DFT results

hybrid DFT (HSE06) run on TaMo₂C, (112̄0)-oriented film, roughly 8 angstroms thick, using the ordered phase's crystallographic axes, outermost molybdenum atoms replaced by vanadium finished: net magnetization = 0.28 μB/atom
hybrid DFT (HSE06) run on monoclinic ScV₃O₉ (P2₁/m, No. 11) finished: net magnetization = 0.00 μB/atom
PBEsol+SOC run on cubic EuPd₃B (Pm3̄m, No. 221) finished: net magnetization = 1.33 μB/atom
hybrid DFT (HSE06) run on BaLaNb2O3N3 (Pmc21) finished: net magnetization = 0.00 μB/atom
r2SCAN+rVV10 run on tetragonal FrGdS₄ (P4/nbm, No. 125) finished: net magnetization = 0.00 μB/atom
DFT (r2SCAN) run on monoclinic CdCo₂S₃ (Cc, No. 9) finished: net magnetization = 0.00 μB/atom
DFT (r2SCAN) run on cubic HfMn₄Sn (F4̄3m, No. 216) finished: net magnetization = 0.00 μB/atom
r2SCAN+U run on monoclinic Mn₂InF₅ (P2₁, No. 4) finished: net magnetization = 0.00 μB/atom
DFT (LDA) run on tetragonal Mn₅In₂Al (I4/mmm, No. 139) finished: net magnetization = 1.14 μB/atom
r2SCAN+U run on cubic Sr₂MnTiO₆ (Fm3̄m, No. 225) finished: net magnetization = 0.00 μB/atom
rev-vdW-DF2 run on trigonal SnV₂S₅Te (P3m1, No. 156), biaxially strained by +1% in the (0001) plane finished: net magnetization = 0.13 μB/atom
r2SCAN+rVV10 run on orthorhombic CsYMnS₃ (Cmcm, No. 63) finished: net magnetization = 0.00 μB/atom